Computed values

Q: What does HSEsol give for Rb2CuInCl6 in Fm-3m?
A: The volume of the unit cell is 1007 Å³ and the number of atoms in the cell is 40.

Task: estimate the r2SCAN+U result for CaLa9Cr5Ti5O30 in P1.
Answer: volume of the unit cell 602.5 Å³ and number of formula units Z 1

Q: What does GFN1-xTB (tight binding) give for Pb<sub>3</sub>SnSe<sub>3</sub>Te in R3m, rhombohedral?
A: The volume of the unit cell (hexagonal axes) is 622.5 Å³ and the number of formula units Z is 3.

Q: What does r²SCAN give for Hf2Ni2Ir4B in I4/mmm?
A: The volume of the unit cell (18 atoms) is 247.7 Å³.